Computed values

| crystal | space group | theory | result |
|---|---|---|---|
| SnBiPSe | R3m | r²SCAN | conventional cell volume (hexagonal axes, Z = 3) 320.9 Å³ |
| Ga2In3BN6 | Cm | GGA-PBE | cell volume V (24 atoms) 305.2 Å³ |
| Zr4BN3 | Pm-3m | GGA-PBEsol | unit-cell volume (Z = 1) 98.55 Å³ |
| Y3Ge6N11 | P4bm | r2SCAN+rVV10 | cell volume 529.6 Å³; number of formula units Z 2 |
| AgN2Br | Amm2 | r2SCAN+rVV10 | volume of the conventional unit cell 194.9 Å³; number of formula units Z 2 |
| Cs2LiIrCl6 | Fm-3m | SG4 | unit cell volume (40 atoms) 1010 Å³ |
| Mg3Zn4Si2 | P-62m | r2SCAN+SOC | unit cell volume (Z = 1) 149.6 Å³; volume per atom 16.62 Å³ |
| NbTaMo7 | Fmm2 | r²SCAN | unit cell volume (Z = 4) 579.5 Å³ |
| CsAcS2 | R-3m | r2SCAN+rVV10 | unit cell volume (hexagonal axes) 415.2 Å³; number of formula units Z 3; volume per atom 34.60 Å³ |
| W2Co3Ag3 | Amm2 | r²SCAN | unit-cell volume (Z = 2) 231.3 Å³; volume per atom 14.46 Å³ |
| Mo2Ru3 | P-3m1 | r²SCAN | volume of the unit cell (10 atoms) 145.0 Å³; volume per atom 14.50 Å³ |
| RhTeF | P63/mmc | r2SCAN+rVV10 | volume of the unit cell (Z = 4) 250.3 Å³; volume per atom 20.86 Å³ |
| NdNi4Ag | F-43m | PET-OMat-S (machine-learned potential) | conventional cell volume 353.4 Å³; number of atoms in the cell 24 |
| Ta4Ru3Al | P4/mmm | r²SCAN | unit-cell volume (8 atoms) 128.9 Å³ |
| Zr2CoNiGe2 | P-4m2 | SevenNet-0 (machine-learned potential) | conventional cell volume 95.46 Å³; number of formula units Z 1 |
| LiOsO2F2 | Pnc2 | r²SCAN | unit cell volume (Z = 2) 127.3 Å³ |